Simulation summary

Cs3Ba6Ge2Cl7 in P-31m by r2SCAN+rVV10 → unit cell volume (18 atoms) 679.9 Å³
intermetallic TiAgAuGa in P4/nmm, No. 129 by HSE06 → unit cell volume 136.2 Å³, number of atoms in the cell 8
Li6Mg3N4 in P3m1 by r2SCAN → volume of the conventional unit cell (Z = 1) 133.8 Å³, volume per atom 10.29 Å³
AgNb2O6 (silver niobium oxide) in Immm, No. 71 by r2SCAN → unit-cell volume 456.5 Å³, number of formula units Z 4, volume per atom 12.68 Å³
CdHgZnSe3 (cadmium mercury zinc selenide) in Cm, No. 8 by PET-OMat-S (machine-learned potential) → unit-cell volume (Z = 2) 335.2 Å³, volume per atom 27.93 Å³
RbKNaTiOF5 in Imm2, No. 44 by PBEsol → unit cell volume (20 atoms) 296.4 Å³
intermetallic Fe9Co2Ni in P4/mmm, No. 123 by PBEsol → unit cell volume (12 atoms) 132.1 Å³, volume per atom 11.01 Å³
intermetallic MoRh3Al2 in P4/mmm, No. 123 by PET-OMat-S (machine-learned potential) → unit-cell volume (6 atoms) 83.39 Å³